DFT results

DFT (PBEsol) run on AlBP2 (R3m) finished: formation energy = -0.20 eV/atom
DFT (r2SCAN) run on Li4RhO4 (P4_2/mnm, No. 136) finished: net magnetic moment = 0.33 μB/atom
r²SCAN+U fit to orders, Monte Carlo run on barium monoferrite (BaFe2O4) (P-62m, No. 189), transition: Néel finished: Néel temperature by the fit to orders = 538 K; vs experiment: BaFe2O4 (orthorhombic, Cmc21): Néel temperature 880 K
DFT (PBEsol) run on NaSc4Se5 (R3m) finished: density = 4.76 g/cm³, states at Fermi level = 0.51 per eV per atom
DFT (PBEsol) run on PdTiTe2 (Pmn21) finished: volume = 25.0 Å³/atom
DFT (r2SCAN) run on NaOH·2H2O (Pmm2) finished: formation energy = -1.17 eV/atom
PET-OMAD-S (machine-learned potential) run on D022 niobium trialuminide (I4/mmm, No. 139) finished: formation energy = -0.42 eV/atom
DFT (r2SCAN) run on CaAu2 (P6/mmm) finished: formation energy = -0.75 eV/atom
DFT (r2SCAN) run on KAu2Bi (Pmmn) finished: net magnetic moment = 0.00 μB/atom
DFT (PBEsol) run on B4 magnesium selenide, (0001) biaxial strain, ε = -1% (remark: without LO-TO splitting) finished: highest zone-center phonon frequency = 296 cm-1
r²SCAN+rVV10 run on molybdenum sulfide selenide (MoSeS) (Cm, No. 8) finished: net magnetic moment = 0.00 μB/atom
DFT (PBEsol) run on beryllium (Be) (P6_3/mmc, No. 194), (10-10) biaxial strain, ε = -0.75% finished: phonon-limited resistivity at 300 K = 3.4 μΩ cm; vs experiment: unstrained Be (α hcp, P63/mmc): resistivity 4 μΩ cm (293 K)
DFT-LDA run on MoCo3Si8 (Cmmm, No. 65) finished: density = 5.239 g/cm³, mean distance to the nearest neighbour = 2.294 Å, lattice constant a = 7.390 Å, lattice constant b = 11.75 Å, lattice constant c = 3.631 Å, mean distance from the Mo site to its 8 nearest neighbours = 2.485 Å
DFT (PBE) run on Na4MoO5 (P-1, No. 2) finished: net magnetic moment = 0.00 μB/atom
r²SCAN+rVV10 run on PbS (Cmcm) finished: lowest optical vibration at Γ = 26 cm⁻¹, highest vibration at Γ, with the longitudinal shift = 269 cm⁻¹, mean frequency of the polar vibrations = 27 cm⁻¹
PBEsol+DMFT at 600 K, paramagnetic run on calcium ferrate(IV) (CaFeO3) (P2_1/m, No. 11), double counting: following, kelvin: 600 finished: gap of the paramagnet by DMFT = 0.5 eV, paramagnet's largest lasting local moment along one axis by DMFT = 3.8 μB, largest instantaneous local moment along one axis by DMFT = 3.95 μB